Calculations on LaRh3C (space group Pm-3m) with r²SCAN yield a La-5d N(E_F) per eV per La atom of 0.035, a La-4f N(E_F) per eV per La atom of 0.004, a Rh-4d N(E_F) per eV per Rh atom of 0.20 and a C-2p N(E_F) per eV per C atom of 0.15.

With r²SCAN, we obtain for Y3Co7Zn2 (space group R-3m, No. 166) an Y-4d N(E_F) per eV per Y atom of 0.31, a Co-3d N(E_F) per eV per Co atom of 0.55 and a Zn-3d N(E_F) per eV per Zn atom of 0.009.

With r2SCAN+rVV10, we obtain for Fe2TiTe3 (space group P21/m) a Fe-3d N(E_F) per eV per Fe atom of 0.19, a Ti-3d N(E_F) per eV per Ti atom of 0.46, a Te-5s N(E_F) per eV per Te atom of 0.003 and a Te-5p N(E_F) per eV per Te atom of 0.14.

With r²SCAN, we obtain for Hf3NbRu4 (space group Pmmm, No. 47) a Hf-5d N(E_F) per eV per Hf atom of 0.19, a Nb-4d N(E_F) per eV per Nb atom of 0.90 and a Ru-4d N(E_F) per eV per Ru atom of 0.50.

Calculations on Hf4MoC3N2 (space group R-3m, No. 166) with r²SCAN yield a Hf-5d N(E_F) per eV per Hf atom of 0.24, a Mo-4d N(E_F) per eV per Mo atom of 0.66, a C-2p N(E_F) per eV per C atom of 0.12 and a N-2p N(E_F) per eV per N atom of 0.077.

Calculations on CuMnGaTe4 (space group P4_122, No. 91) with r2SCAN+rVV10 yield a Cu-3d N(E_F) per eV per Cu atom of 0.13, a Mn-3d N(E_F) per eV per Mn atom of 0.19, a Ga-4s N(E_F) per eV per Ga atom of 0.010, a Ga-4p N(E_F) per eV per Ga atom of 0.057, a Te-5s N(E_F) per eV per Te atom of 0.009 and a Te-5p N(E_F) per eV per Te atom of 0.30.

With r²SCAN, we obtain for LaMn2PN (space group Cmcm, No. 63) a La-5d N(E_F) per eV per La atom of 0.35, a La-4f N(E_F) per eV per La atom of 0.064, a Mn-3d N(E_F) per eV per Mn atom of 0.61, a P-3p N(E_F) per eV per P atom of 0.11 and a N-2p N(E_F) per eV per N atom of 0.071.

With r²SCAN, we obtain for Pt2Sb (space group C2/m, No. 12) a Pt-5d N(E_F) per eV per Pt atom of 0.40, a Sb-5s N(E_F) per eV per Sb atom of 0.11 and a Sb-5p N(E_F) per eV per Sb atom of 0.33.